First-principles data

| Formula | Space group | Case | Theory | Lowest optical phonon frequency at Γ (imaginary shown as negative) [cm^-1] |
|---|---|---|---|---|
| iron monosilicide | Pm-3m, No. 221 | (001) plane strained biaxially by +2% | LDA | 307.5 |